Computed values

CoAsS [P213] by r²SCAN, without spin-orbit coupling, averaged at 300 K, over all directions => average hole effective mass 0.566 m_0
MgSnF6 [R-3] by r²SCAN+rVV10, averaged at 300 K => average hole effective mass 9.68 m_0
HfSn2O4 [P42/mbc] by r²SCAN+rVV10, averaged at 300 K => average hole effective mass 2.21 m_0
alpha-Zr(SO4)2 by r²SCAN+rVV10, averaged at 300 K => average hole effective mass 6.63 m_0